Simulation summary

HfNbC2 [R-3m, no. 166] | DFT-LDA | cell volume (hexagonal axes, Z = 3): 137.6 Å³ | volume per atom: 11.47 Å³
PdSnTe [P213] | r2SCAN meta-GGA | cell volume (12 atoms): 283.8 Å³
Pb6S5Se [C2/m, no. 12] | DFT (PBEsol) | cell volume (Z = 2): 625.5 Å³ | volume per atom: 26.06 Å³
titanium orthosilicate (TiSiO4) [F-43m, no. 216] | DFT (PBE) | cell volume: 505.4 Å³ | number of atoms in the cell: 24
Zr2MgN [Cmcm, no. 63] | DFT (PBEsol) | cell volume: 274.2 Å³ | number of atoms in the cell: 16
InGaN2 [Cm, no. 8] | GFN1-xTB (tight binding) | cell volume: 238.8 Å³ | number of formula units Z: 4 | volume per atom: 14.93 Å³
CoMn [Pm-3m, no. 221] | PET-OMat-S (machine-learned potential) | cell volume: 23.16 Å³ | number of atoms in the cell: 2
Ca3CoC4 [C2/m, no. 12] | DFT (PBEsol) | cell volume: 237.8 Å³ | number of formula units Z: 2
HfZr2N3 [P-3m1, no. 164] | PET-MAD-S 1.6 (machine-learned potential) | cell volume (Z = 2): 144.0 Å³
MoWTi2Si4 [Pmm2, no. 25] | r2SCAN meta-GGA | cell volume: 118.4 Å³ | number of formula units Z: 1
LiSr3TaO6 [R-3c] | r2SCAN meta-GGA | cell volume (hexagonal axes, Z = 6): 931.3 Å³ | volume per atom: 14.11 Å³
Hf4MnFe3 [P4/mmm, no. 123] | MACE-MPA-0 (machine-learned potential) | cell volume (Z = 1): 124.1 Å³ | volume per atom: 15.52 Å³
1T-hafnium disulfide [P-3m1, no. 164] | rVV10 | cell volume (3 atoms): 68.17 Å³
ordered Sn0.5Si0.5WO4 [Imm2, no. 44] | DFT (PBEsol) | cell volume: 255.4 Å³ | number of atoms in the cell: 24 | volume per atom: 10.64 Å³
NbTaTi2Si4 [Pmm2, no. 25] | DFT (PBEsol) | cell volume: 118.8 Å³ | number of formula units Z: 1
Sr2Bi2S5 [C2/m] | r2SCAN meta-GGA | cell volume (18 atoms): 514.8 Å³ | volume per atom: 28.60 Å³
ordered Sn0.25Si0.75O2 [P3, no. 143] | r2SCAN meta-GGA | cell volume: 209.9 Å³ | number of atoms in the cell: 12
PbSiO4 [I4_1/amd, no. 141] | r2SCAN meta-GGA | cell volume: 278.6 Å³ | number of formula units Z: 4
SrCrO2 [P4/mmm] | r2SCAN+rVV10 | cell volume: 53.44 Å³ | number of formula units Z: 1 | volume per atom: 13.36 Å³
P4Te3 [R-3m, no. 166] | r2SCAN+rVV10 | cell volume (hexagonal axes): 472.1 Å³ | number of atoms in the cell: 21 | volume per atom: 22.48 Å³
Ti3V [Cmcm, no. 63] | r2SCAN meta-GGA | cell volume (16 atoms): 269.6 Å³
aluminum monosulfide (AlS) [I4/mmm, no. 139] | HSE06 hybrid DFT | cell volume: 137.8 Å³ | number of formula units Z: 4
ReSbO6 [Fm-3m] | r2SCAN meta-GGA | cell volume (32 atoms): 435.8 Å³ | volume per atom: 13.62 Å³
Cs4AgCl5 [Amm2, no. 38] | r2SCAN+rVV10 | cell volume (40 atoms): 1282 Å³